At the r2SCAN+rVV10 level, C₃₀H₁₈F₄ in P1̄ shows a unit cell volume of 490.4 Å³, a number of atoms in the cell of 52 and a volume per atom of 9.430 Å³.

According to SevenNet-0 (machine-learned potential), NiRuGeSi in Pmn2₁ has a unit cell volume (8 atoms) of 110.5 Å³.

At the PET-OMAD-S (machine-learned potential) level, ZnMg₃S₄ in Cm shows a unit cell volume of 347.1 Å³ and a number of formula units Z of 2.

According to DFT (r2SCAN), Mn₂NaPN₄ in I4̄2m has a unit cell volume (16 atoms) of 168.3 Å³ and a volume per atom of 10.52 Å³.

According to DFT (r2SCAN), Sr₆YAlB₆O₁₈ in R3̄ has a unit cell volume (hexagonal axes) of 1164 Å³ and a number of formula units Z of 3.

At the LAK level, Sn₃Lu₅ in P6₃/mcm shows a unit cell volume of 433.4 Å³, a number of atoms in the cell of 16 and a volume per atom of 27.09 Å³.

According to hybrid DFT (HSE06), SrCuCrAs2 in F222 has a unit cell volume of 415.4 Å³ and a number of atoms in the cell of 20.

At the MACE-MPA-0 (machine-learned potential) level, Ga₂InN₂As in Imm2 (remark: doubtful: it relaxed to a cell whose proportions differ from the given one's by over 8%) shows a unit cell volume of 196.5 Å³, a number of formula units Z of 2 and a volume per atom of 16.37 Å³.

According to DFT (r2SCAN), Zn3In2F8 in C2/m has a unit cell volume (Z = 2) of 452.1 Å³.

According to DFT-PBEsol, Co₂RhIr₅Zr₈ in Cm has a unit cell volume of 556.4 Å³ and a number of formula units Z of 2.

At the DFT-PBEsol level, Ga₂Te₂Se in Cc shows a unit cell volume (20 atoms) of 575.5 Å³.

According to DFT-PBEsol, HgSrBaSb₂ in Cmc2₁ has a unit cell volume (Z = 4) of 678.1 Å³.

At the DFT (r2SCAN) level, PtRhTi in Imm2 shows a unit cell volume of 89.39 Å³, a number of atoms in the cell of 6 and a volume per atom of 14.90 Å³.

At the SevenNet-l3i5+D3(BJ) (machine-learned potential) level, Rh₂SbAsSe₂ in P2₁ shows a unit cell volume (12 atoms) of 223.1 Å³.

At the DFT (r2SCAN) level, NbBiO₄ in P3 shows a unit cell volume of 125.8 Å³ and a number of formula units Z of 1.

According to DFT (r2SCAN), ZnRu₄Ta₃ in R3̄m has a unit cell volume (hexagonal axes, Z = 3) of 361.9 Å³.